Simulation summary

At the r²SCAN level, Rb2AgGdF6 (space group Fm-3m) shows a net magnetization of 0.42 T.
According to r²SCAN, CrMn<sub>2</sub>Zn (space group #225) has a net magnetization of 0.83 T and a spin polarisation at the Fermi level of 2 %.
At the r²SCAN level, Pd<sub>7</sub>As (space group #225) shows a net magnetization of 0.079 T and a spin polarisation at the Fermi level of -31 %.
At the r²SCAN level, Ni<sub>5</sub>Pt<sub>3</sub> (space group #123) shows a net magnetization of 0.58 T and a spin polarisation at the Fermi level of -66 %.